[r2SCAN meta-GGA] Ca₇Sr₆ (R3̄m, rhombohedral): resistivity times mean free path along worst axis = 96.0 ×10⁻¹⁶ Ω m², spin polarisation of current = 16 %
[r2SCAN meta-GGA] NbTaTi (Fmm2, orthorhombic): resistivity times mean free path along worst axis = 9.89 ×10⁻¹⁶ Ω m²
[r2SCAN meta-GGA] Ca3Zn2In2 (Cmmm): resistivity times mean free path along worst axis = 22.8 ×10⁻¹⁶ Ω m²
[r2SCAN+rVV10] Bi₄CaIn₂Sr₂ (C2/m, monoclinic): resistivity times mean free path along worst axis = 108 ×10⁻¹⁶ Ω m²
[r2SCAN meta-GGA] B₄RhTm (Pbam, orthorhombic): resistivity times mean free path along worst axis = 32.7 ×10⁻¹⁶ Ω m²
[r2SCAN+rVV10] SnTeY₂ (I4₁/amd, tetragonal): resistivity times mean free path along worst axis = 78.0 ×10⁻¹⁶ Ω m²
[r2SCAN meta-GGA] InNTi₂Zr (P4/mmm, tetragonal): resistivity times mean free path along worst axis = 35.3 ×10⁻¹⁶ Ω m²
[r2SCAN meta-GGA] BFe₆Ge₂ (P6̄2m, hexagonal): resistivity times mean free path along worst axis = 20.0 ×10⁻¹⁶ Ω m², spin polarisation of current = 61 %
[r2SCAN meta-GGA] Al₂Ba₃GeSn (Imm2, orthorhombic): resistivity times mean free path along worst axis = 438 ×10⁻¹⁶ Ω m²
[r2SCAN+rVV10] BaSc2As2 (I4/mmm): resistivity times mean free path along worst axis = 220 ×10⁻¹⁶ Ω m²
[r2SCAN+U] CoIrO₆Sr (P312, trigonal): resistivity times mean free path along worst axis = 642 ×10⁻¹⁶ Ω m²
[r2SCAN meta-GGA] Mg₄Zn₃ (R3̄, rhombohedral): resistivity times mean free path along worst axis = 11.5 ×10⁻¹⁶ Ω m²